Computed values

Formula; Symmetry; Functional; Isochoric heat capacity (50 K) [J/(mol K)]; Isochoric heat capacity (100 K) [J/(mol K)]; Isochoric heat capacity (200 K) [J/(mol K)]; Isochoric heat capacity (298 K) [J/(mol K)]; Isochoric heat capacity (600 K) [J/(mol K)]; Isochoric heat capacity (1000 K) [J/(mol K)]
CsReO4; Pnma; r²SCAN; 57.0; 77.4; 101.4; 115.2; 136.2; 144.0